Simulation summary

We ran PBEsol+DMFT on Ta₂NbB₆ [P6/mmm] and found that its coefficient of the T-linear term in the electronic heat capacity is 7.560 mJ/(mol K²).
When NbAl₃ [P4/mmm] is calculated with PBEsol+DMFT, the coefficient of the T-linear term in the electronic heat capacity is 4.700 mJ/(mol K²).
We ran r2SCAN on ordered Hf₀.₅Ti₀.₅PdCuAl [P4̄m2] and found that its formation energy relative to the convex hull is 11 meV/atom, its cohesive energy E_c is 4.86 eV atom⁻¹, its total DOS at the Fermi energy is 0.42 per eV per atom, its bare Sommerfeld coefficient is 3.96 mJ/(mol K²), its crystal density is 8.65 g/cm3 and its formation energy with SOC is -0.581 eV atom⁻¹.
When ZrCrB₄ [Cmmm] is calculated with r2SCAN, the formation energy relative to the convex hull is 0.0 meV/atom, the cohesive energy E_c is 6.38 eV atom⁻¹, the total DOS at the Fermi energy is 0.22 per eV per atom, the bare Sommerfeld coefficient is 3.06 mJ/(mol K²) and the crystal density is 5.70 g/cm3.
We ran r2SCAN on Pd₆Ag₂Au [Fmmm] and found that its formation energy relative to the convex hull is 12 meV/atom, its cohesive energy E_c is 3.80 eV atom⁻¹, its total DOS at the Fermi energy is 0.95 per eV per atom, its bare Sommerfeld coefficient is 20.07 mJ/(mol K²), its crystal density is 12.38 g/cm3 and its formation energy with SOC is -0.054 eV atom⁻¹.
We ran PBEsol+DMFT on BaRhGe₃ [Fmm2] and found that its coefficient of the T-linear term in the electronic heat capacity is 4.385 mJ/(mol K²).
We ran r2SCAN on Sr₃Ge₅ [P6̄2m] and found that its formation energy relative to the convex hull is 18 meV/atom, its cohesive energy E_c is 3.69 eV atom⁻¹, its total DOS at the Fermi energy is 0.36 per eV per atom, its bare Sommerfeld coefficient is 6.72 mJ/(mol K²) and its crystal density is 4.84 g/cm3.
When Fe₅Al [C2/m] is calculated with r2SCAN, the formation energy relative to the convex hull is 38 meV/atom, the cohesive energy E_c is 4.59 eV atom⁻¹, the total DOS at the Fermi energy is 0.65 per eV per atom, the bare Sommerfeld coefficient is 9.24 mJ/(mol K²) and the crystal density is 7.05 g/cm3.
We ran PBEsol+DMFT on YCuO₃ [R3̄c] (ε_biax = +0.8% in the (0001) plane) and found that its coefficient of the T-linear term in the electronic heat capacity is 4.325 mJ/(mol K²).
We ran r2SCAN on Sr₂Cu(BO₃)₂ [C2/m] and found that its vibrational entropy at 50 K is 15 J/(mol K), its vibrational entropy at 100 K is 58 J/(mol K), its vibrational entropy at 200 K is 143 J/(mol K), its vibrational entropy at 298 K is 211 J/(mol K), its vibrational entropy at 600 K is 362 J/(mol K) and its vibrational entropy at 1000 K is 490 J/(mol K).
We ran PBEsol+DMFT on CoSi [Pnma] and found that its coefficient of the T-linear term in the electronic heat capacity is 4.648 mJ/(mol K²). In experiments on CoSi (B20, P213), the Sommerfeld coefficient is 1.1 mJ/(mol K²).
We ran r2SCAN on HfTa₃N₆ [P2₁/m] and found that its formation energy relative to the convex hull is 44 meV/atom, its cohesive energy E_c is 7.27 eV atom⁻¹, its total DOS at the Fermi energy is 0.20 per eV per atom, its bare Sommerfeld coefficient is 4.8 mJ/(mol K²), its crystal density is 12.29 g/cm3 and its formation energy with SOC is -1.372 eV atom⁻¹.
We ran PBEsol+DMFT on TaVIr₆ [P6̄m2] and found that its coefficient of the T-linear term in the electronic heat capacity is 7.072 mJ/(mol K²).
When RhSi [Pnma] is calculated with r2SCAN, the vibrational entropy at 50 K is 2.6 J/(mol K), the vibrational entropy at 100 K is 12.0 J/(mol K), the vibrational entropy at 200 K is 32.6 J/(mol K), the vibrational entropy at 298 K is 49.0 J/(mol K), the vibrational entropy at 600 K is 81.4 J/(mol K) and the vibrational entropy at 1000 K is 106.2 J/(mol K).
When MgAl₂SiN₄ [I4̄2m] is calculated with r2SCAN, the heat capacity C_v at 50 K is 3.2 J/(mol K), the heat capacity C_v at 100 K is 23.2 J/(mol K), the heat capacity C_v at 200 K is 77.6 J/(mol K), the heat capacity C_v at 298 K is 119.2 J/(mol K), the heat capacity C_v at 600 K is 172.0 J/(mol K) and the heat capacity C_v at 1000 K is 188.8 J/(mol K).
When ZrIrCuIn [F4̄3m] is calculated with r2SCAN, the formation energy relative to the convex hull is 54 meV/atom, the cohesive energy E_c is 5.27 eV atom⁻¹, the total DOS at the Fermi energy is 0.65 per eV per atom, the bare Sommerfeld coefficient is 6.12 mJ/(mol K²), the crystal density is 11.32 g/cm3 and the formation energy with SOC is -0.487 eV atom⁻¹.
We ran r2SCAN, quasi-harmonic to first order, at constant pressure, with the electrons' part, if any on Sc₃Al₅O₁₂ [Ia3̄d] and found that its heat capacity at constant pressure at 300 K (r2SCAN) is 346 J/(mol K).
We ran PBEsol+DMFT on CoNiV₂Sb₄ [P3̄m1] and found that its coefficient of the T-linear term in the electronic heat capacity is 24.680 mJ/(mol K²).
We ran ab initio molecular dynamics (r2SCAN, at a learned potential's melting point) on Sc₃Cu₄Ge₄ [Immm] and found that its latent heat of melting from ab initio MD is 351 kJ/mol, its volume change on melting is 8.5 %, its V_solid at the calculated melting point T_m (ab initio MD) is 17.04 Å³ per atom, its mass density of the liquid phase from first-principles molecular dynamics at the computed melting point is 5.55 g/cm3, its mean self-diffusion coefficient D of the liquid at the calculated melting temperature from ab initio molecular dynamics is 2.3 10⁻⁵ cm²/s and its electronic DOS at E_F of the melt from ab initio molecular dynamics at the calculated melting temperature is 0.49 per eV and atom.
We ran PBEsol+DMFT on HfV₂CrC₄ [R3m] and found that its coefficient of the T-linear term in the electronic heat capacity is 12.264 mJ/(mol K²).
We ran r2SCAN on Ca₂Pd₃O₈ [C2/m] and found that its vibrational entropy at 50 K is 12 J/(mol K), its vibrational entropy at 100 K is 47 J/(mol K), its vibrational entropy at 200 K is 138 J/(mol K), its vibrational entropy at 298 K is 224 J/(mol K), its vibrational entropy at 600 K is 416 J/(mol K) and its vibrational entropy at 1000 K is 573 J/(mol K).
We ran PET-OMAD-S (machine-learned potential) on RhPt2 [P-3m1] and found that its entropy at 298.15 K is 110.43 J/(mol K).
We ran r2SCAN+rVV10 on C₆H₆NO₈PrS [P1̄] and found that its vibrational entropy at 50 K is 21 J/(mol K), its vibrational entropy at 100 K is 76 J/(mol K), its vibrational entropy at 200 K is 184 J/(mol K), its vibrational entropy at 298 K is 278 J/(mol K), its vibrational entropy at 600 K is 515 J/(mol K) and its vibrational entropy at 1000 K is 741 J/(mol K).
When VZn₂Ga [C2/m] is calculated with PBEsol+DMFT, the coefficient of the T-linear term in the electronic heat capacity is 4.228 mJ/(mol K²).
When RuPt2 [Immm] is calculated with PBEsol+DMFT, the coefficient of the T-linear term in the electronic heat capacity is 13.668 mJ/(mol K²).
We ran r2SCAN on Ba₂Ni₄InSn [P3̄m1] and found that its formation energy relative to the convex hull is 134 meV/atom, its cohesive energy E_c is 3.78 eV atom⁻¹, its total DOS at the Fermi energy is 0.69 per eV per atom, its bare Sommerfeld coefficient is 13.12 mJ/(mol K²), its crystal density is 6.61 g/cm3 and its formation energy with SOC is -0.243 eV atom⁻¹.
We ran PBEsol+DMFT on ZrNi2B2 [I4/mmm] and found that its coefficient of the T-linear term in the electronic heat capacity is 7.400 mJ/(mol K²).
When NbCrMo₂C₂N₂ [P3̄m1] is calculated with PBEsol+DMFT, the coefficient of the T-linear term in the electronic heat capacity is 8.008 mJ/(mol K²).
When Ca2Au4InSi3 [P-4m2] is calculated with r2SCAN, the formation energy relative to the convex hull is 43 meV/atom, the cohesive energy E_c is 3.92 eV atom⁻¹, the total DOS at the Fermi energy is 0.35 per eV per atom, the bare Sommerfeld coefficient is 8.1 mJ/(mol K²), the crystal density is 8.85 g/cm3 and the formation energy with SOC is -0.522 eV atom⁻¹.
When La₈IrAu₂C [P1̄] is calculated with r2SCAN, the formation energy relative to the convex hull is 75 meV/atom, the cohesive energy E_c is 4.90 eV atom⁻¹, the total DOS at the Fermi energy is 0.89 per eV per atom, the bare Sommerfeld coefficient is 25.1 mJ/(mol K²), the crystal density is 7.72 g/cm3 and the formation energy with SOC is -0.482 eV atom⁻¹.
When YNbO₄ [I4₁/amd] is calculated with PBEsol, the minimum optical phonon frequency ω_min at the Γ point (imaginary modes negative) is 84.75 1/cm, the average electronic part of the relative permittivity is 4.087, the isotropically averaged linear thermal expansion coefficient (TEC) at 300 K is 3.377 ppm/K, the Gruneisen gamma at 300 K is 0.612, the isobaric heat capacity C_p at T = 300 K is 116.34 J/(mol K) and the entropy at 298.15 K is 132.30 J/(mol K).
When LaCoRu [Imma] is calculated with r2SCAN, the formation energy relative to the convex hull is 74 meV/atom, the cohesive energy E_c is 5.07 eV atom⁻¹, the total DOS at the Fermi energy is 0.62 per eV per atom, the bare Sommerfeld coefficient is 4.38 mJ/(mol K²) and the crystal density is 9.06 g/cm3.